Calculated properties

Q: What does GGA-PBEsol give for AlGaN2 in P3m1 (1 + 1 superlattice)?
A: The average lattice thermal conductivity at 300 K is 175.9 W m-1 K-1, the phonon thermal conductivity perpendicular to the c-axis at 300 K is 200.9 W m-1 K-1, the lattice contribution to the c-axis thermal conductivity at 300 K is 125.8 W m-1 K-1 and the orientation-averaged phonon thermal conductivity at 300 K for isotopically pure material is 189.0 W m-1 K-1.

Task: estimate the GGA-PBEsol result for AgTlSSe in I2_12_12_1, orthorhombic (remark: doubtful).
Answer: average lattice thermal conductivity at 300 K 1.497 W m-1 K-1 and orientation-averaged phonon thermal conductivity at 300 K for isotopically pure material 1.501 W m-1 K-1

Task: estimate the PET-OMat-S (machine-learned potential) result for B3P2Sb in Imm2, orthorhombic (under 4 GPa pressure).
Answer: average lattice thermal conductivity at 300 K 152.9 W m-1 K-1 and orientation-averaged phonon thermal conductivity at 300 K for isotopically pure material 169.5 W m-1 K-1

Q: What does PET-OMat-S+D3(BJ) (machine-learned potential) give for Sc2O2S (scandium oxysulphide) in P6_3/mmc, hexagonal?
A: The average lattice thermal conductivity at 300 K is 15.07 W m-1 K-1, the phonon thermal conductivity perpendicular to the c-axis at 300 K is 17.61 W m-1 K-1, the lattice contribution to the c-axis thermal conductivity at 300 K is 9.999 W m-1 K-1 and the orientation-averaged phonon thermal conductivity at 300 K for isotopically pure material is 15.26 W m-1 K-1.

Q: What does GGA-PBEsol give for In4PN3 in P-43m?
A: The average lattice thermal conductivity at 300 K is 30.73 W m-1 K-1 and the orientation-averaged phonon thermal conductivity at 300 K for isotopically pure material is 30.82 W m-1 K-1.